Crystal & Symmetry & System & Functional & Mean transverse strain ε$_{trans}$ [%] \\
\hline
silver aluminum disulfide (AgAlS$_2$) & P3m1 & +1.5% axial strain in the [0001] direction & GGA-PBEsol & -0.443 \\
calcite (calcium carbonate) & - & +3% axial strain in the [0001] direction & GGA-PBEsol & -0.793 \\
γ-TiAl & P4/mmm & -1% uniaxial strain along [110] & GGA-PBEsol & 0.359 \\
scandium aluminum nitride ScAlN$_2$ & P4/mmm & -1.5% axial strain in the [110] direction & GGA-PBEsol & 0.371 \\
La2O2Se & P-3m1 & +1.5% uniaxial strain along [0001] & GGA-PBEsol & -0.423 \\
lanthanum cobalt boride LaCo$_2$B$_2$ & I4/mmm & +3% axial strain in the [001] direction & GGA-PBEsol & -0.620 \\